DFT results

According to DFT-r2SCAN, WO3 [P2_1/c] (at 600 K) has a lattice thermal conductivity of 4.5 W/mK, an isotopically pure lattice thermal conductivity of 4.5 W/mK, a κL at 100 nm grain size of 4.1 W/mK, a phonon thermal diffusivity Dph of 1.6 mm²/s, a constant-volume heat capacity of 2.82 MJ/(m³ K) and an anharmonic phonon linewidth as a percentage of phonon frequency (weighted by heat capacity) of 3.9.